cubic Nb7WCo16 (P-43m)
functional: PBEsol+DMFT
Sommerfeld constant: 114.22 mJ/(mol K²)